Calculated properties

| Compound | Space group | Theory | Electronic specific heat coefficient [mJ/(mol K²)] |
|---|---|---|---|
| hexagonal MoVP | #189 | PBEsol+DMFT | 7.200 |